Calculated properties

With r2SCAN+rVV10, we obtain for non-crystalline (Y₂O₃)₀.₃₈₃(HfO₂)₀.₄₃₈(Ta₂O₅)₀.₁₈ (remark: a learned potential made the glass) a phonon entropy at 300 K of 2.49 k_B per atom and a ZPE of 65.2 meV per atom.
Calculations on amorphous Mg29Zn29Ga23Hf19 oxide with r2SCAN+rVV10 (remark: a learned potential made the glass) yield a phonon entropy at 300 K of 2.42 k_B per atom and a ZPE of 66.7 meV per atom.
Calculations on a-Hf₀.₄₁Zr₀.₃₂Al₀.₂₇O₁.₈₆ with r2SCAN+rVV10 (remark: a learned potential made the glass) yield a phonon entropy at 300 K of 2.15 k_B per atom and a ZPE of 73.5 meV per atom.
With r2SCAN+rVV10, we obtain for amorphous Si59Ba28Mg13 oxynitride with 43% N (remark: a learned potential made the glass) a phonon entropy at 300 K of 2.10 k_B per atom and a ZPE of 88.2 meV per atom.
Calculations on amorphous Ir39Ti33Zr28 with r²SCAN (remark: a learned potential made the glass) yield a phonon entropy at 300 K of 4.45 k_B per atom and a ZPE of 28.2 meV per atom.
With r²SCAN, we obtain for amorphous Fe71P17Nb12 (remark: a learned potential made the glass) a phonon entropy at 300 K of 3.50 k_B per atom and a ZPE of 38.6 meV per atom.
Calculations on amorphous Ti38Ge33Ta29 oxide with r2SCAN+rVV10 (remark: a learned potential made the glass) yield a phonon entropy at 300 K of 2.31 k_B per atom and a ZPE of 75.3 meV per atom.
Calculations on non-crystalline (Al₂O₃)₀.₅₅₁(Sc₂O₃)₀.₃₁₈(HfO₂)₀.₁₃₁ with r2SCAN+rVV10 (remark: a learned potential made the glass) yield a phonon entropy at 300 K of 1.83 k_B per atom and a ZPE of 81.9 meV per atom.
Calculations on non-crystalline Si₉₁B₉ (ρ = 2.336 g/cm³) with r2SCAN+rVV10 (remark: a learned potential made the glass) yield a phonon entropy at 300 K of 2.41 k_B per atom and a ZPE of 61.5 meV per atom.
Calculations on amorphous Co71Ta20Hf9 with r²SCAN (remark: a learned potential made the glass) yield a phonon entropy at 300 K of 4.03 k_B per atom and a ZPE of 31.8 meV per atom.
With r2SCAN+rVV10, we obtain for non-crystalline (Al₂O₃)₀.₂₅₉(B₂O₃)₀.₁₈(SiO₂)₀.₃₁₇(GeO₂)₀.₂₄₅ (remark: a learned potential made the glass) a phonon entropy at 300 K of 1.79 k_B per atom and a ZPE of 101 meV per atom.
Calculations on a-Fe₈₄Co₅B₁₁ (at.%) with r²SCAN (remark: a learned potential made the glass) yield a phonon entropy at 300 K of 3.26 k_B per atom and a ZPE of 43.3 meV per atom.
Calculations on non-crystalline Ga₁₂Se₅₃S₃₅ (at.%) with r2SCAN+rVV10 (remark: a learned potential made the glass) yield a phonon entropy at 300 K of 4.63 k_B per atom and a ZPE of 32.0 meV per atom.
Calculations on a-W₅₁Y₂₀Al₁₂P₁₇ (at.%) with r²SCAN (remark: a learned potential made the glass; the alloy has partly unmixed) yield a phonon entropy at 300 K of 4.09 k_B per atom and a ZPE of 32.9 meV per atom.
Calculations on amorphous Si78La22 oxynitride with 47% N with r2SCAN+rVV10 (remark: a learned potential made the glass) yield a phonon entropy at 300 K of 1.76 k_B per atom and a ZPE of 96.9 meV per atom.
Calculations on non-crystalline Sb₂₀Te₆₆Se₁₄ (at.%) with r2SCAN+rVV10 (remark: a learned potential made the glass) yield a phonon entropy at 300 K of 6.07 k_B per atom and a ZPE of 17.1 meV per atom.